First-principles data

Task: estimate the r2SCAN+rVV10 with HSE06 band edges result for a Se_{i} center in ordered GeSe0.25S0.75 [P-1, #2] (remark: further charges may be stable).
Answer: (+2/0) defect level above the top of the valence band 0.21 eV, (+2/0) defect level below the bottom of the conduction band 1.42 eV, (0/−2) defect level above the top of the valence band 1.00 eV and (0/−2) defect level below the bottom of the conduction band 0.63 eV

Q: What does r2SCAN+rVV10 with HSE06 band edges give for interstitial As in InAl2As3 [Cc] (remark: further charges may be stable)?
A: The (0/−1) defect level above the top of the valence band is 0.86 eV and the (0/−1) defect level below the bottom of the conduction band is 1.18 eV.

Task: estimate the HSE06 result for an As_{Te} center in LaGaTe2 [P2_1/m, #11] (2e site (0.72, 0.25, 0.93)) (remark: further charges may be stable).
Answer: (+1/−1) defect level above the top of the valence band 0.21 eV and (+1/−1) defect level below the bottom of the conduction band 1.31 eV

Task: estimate the r2SCAN with HSE06 band edges result for F on O's site in BaGeOF4 [Pbcm].
Answer: (+1/−1) defect level above the top of the valence band 4.41 eV and (+1/−1) defect level below the bottom of the conduction band 1.87 eV

Q: What does r2SCAN with HSE06 band edges give for a V_{Mg} center in kotoite (Mg3(BO3)2) (crystallographic site 2a located at 0, 0, 0)?
A: The (−1/−2) defect level above the top of the valence band is 2.92 eV and the (−1/−2) defect level below the bottom of the conduction band is 4.35 eV.

Task: estimate the HSE06 result for a F_{Te} center in AgAl3As2Te2 [P-4m2, #115].
Answer: (+1/−1) defect level above the top of the valence band 0.63 eV and (+1/−1) defect level below the bottom of the conduction band 0.90 eV

Task: estimate the HSE06 result for Ga vacancy in ZnGa2GeN4 [I-42m].
Answer: (+3/+2) defect level above the top of the valence band 0.47 eV, (+3/+2) defect level below the bottom of the conduction band 2.52 eV, (0/−1) defect level above the top of the valence band 1.51 eV, (0/−1) defect level below the bottom of the conduction band 1.48 eV, (−1/−2) defect level above the top of the valence band 1.71 eV and (−1/−2) defect level below the bottom of the conduction band 1.28 eV

Task: estimate the r2SCAN+rVV10 with HSE06 band edges result for a Si_{Ge} center in BaGeSiS4 [P2_1/m, #11] (remark: further charges may be stable).
Answer: (+2/0) defect level above the top of the valence band 1.05 eV and (+2/0) defect level below the bottom of the conduction band 2.35 eV